{"formula": "monoclinic Sr2PuNbO6", "sg": "C2/m", "xc": "r2SCAN", "volume per atom [A^3/atom]": 14.7}
{"formula": "orthorhombic Sr2Al6O11", "sg": "Pnnm", "case": "(010) surface, outermost layer 2 Al, subsurface O, from the bulk band edges", "xc": "HSE06", "surface electron affinity χ [eV]": 1.48}
{"formula": "rhombohedral Pt3PdTe8", "sg": "R-3m", "xc": "rMS-RPBEl", "N(E) within ~0.4 eV of EF [states/eV per atom]": 0.361}
{"formula": "monoclinic Ag2Al2SeS3", "sg": "C2", "case": "(001) surface, outermost layer Ag, subsurface Se, from the bulk band edges", "xc": "r2SCAN", "surface ionisation energy [eV]": 5.99}